Computed values

crystal  symmetry  functional  remark  result
Be₃Cd₃S₅Te  P3m1, No. 156  GGA-PBEsol  -  volume of the conventional unit cell (12 atoms) 244.5 Å³; volume per atom 20.37 Å³
fcc Ru  -  optB88-vdW  -  unit cell volume 55.85 Å³; number of atoms in the cell 4; volume per atom 13.96 Å³
AgCs₃S  P6₃/mmc, No. 194  r2SCAN meta-GGA  -  unit cell volume 544.4 Å³; number of atoms in the cell 10
CuH4CoO4  P-1  rVV10  -  volume of the unit cell (10 atoms) 82.88 Å³
AuAgNi₂  P2/m, No. 10  MS-PBEl  -  volume of the unit cell 56.70 Å³; number of formula units Z 1
Pd₃LiGe₂O₆  C2/m, No. 12  r2SCAN meta-GGA  -  unit cell volume 259.2 Å³; number of atoms in the cell 24
GeSi₃O₈  P2/m, No. 10  rigid-ion Morse (force field)  -  unit cell volume 103.3 Å³; number of formula units Z 1
rock-salt LaP  Fm-3m  PET-OMAD-S (machine-learned potential)  -  volume of the conventional unit cell 215.4 Å³; number of formula units Z 4; volume per atom 26.93 Å³
Cd₂CsAs₄  I4/mmm, No. 139  r2SCAN meta-GGA  -  unit cell volume 412.6 Å³; number of formula units Z 2
W₃Ti₃C₅N  P6₃mc, No. 186  r2SCAN meta-GGA  -  volume of the conventional unit cell 242.2 Å³; number of atoms in the cell 24
rocksalt RbF  -  PBE0  -  volume of the unit cell 183.8 Å³; number of atoms in the cell 8
GdVO4  I41/amd  PBEsol, at 300 K with vibrations, on the crystal relaxed again in that  -  conventional cell volume 327.4 Å³; number of atoms in the cell 24
Zr₂ZnLaN₄  Cmcm, No. 63  r2SCAN meta-GGA  -  unit cell volume (Z = 4) 419.5 Å³
AlGaIn₂Sb₂AsP  Cm, No. 8  HSE06 hybrid DFT  -  conventional cell volume 446.6 Å³; number of atoms in the cell 16; volume per atom 27.91 Å³
SnBaO₂  P4mm, No. 99  rVV10  doubtful  unit cell volume (Z = 1) 76.17 Å³
NpNaBr₄  Imma, No. 74  r2SCAN+rVV10  -  cell volume (Z = 4) 825.1 Å³
B2 FeCo  -  EAM (force field)  -  unit cell volume 22.75 Å³; number of formula units Z 1
Cd₈V₁₆C₁₁  R3̄m, No. 166  r2SCAN meta-GGA  -  unit-cell volume (hexagonal axes) 1293 Å³; number of formula units Z 3
ilmenite-type MnNiO3  R-3  r2SCAN+rVV10  -  conventional cell volume (hexagonal axes) 276.4 Å³; number of atoms in the cell 30; volume per atom 9.214 Å³
InOBr  P4/nmm  vdW-DF3-opt2  -  unit cell volume (Z = 2) 116.9 Å³
alpha-PbO₂  -  r2SCAN meta-GGA  -  cell volume V (Z = 4) 164.4 Å³
HfSiO₄  P3̄m1, No. 164  GGA-PBEsol  -  volume of the conventional unit cell (12 atoms) 267.8 Å³
PtPd3Ni4  I4/mmm  PET-OMat-S (machine-learned potential)  -  volume of the unit cell 211.3 Å³; number of atoms in the cell 16
TiUBa₂O₆  I4/mmm, No. 139  r2SCAN+U  -  cell volume 299.8 Å³; number of formula units Z 2; volume per atom 14.99 Å³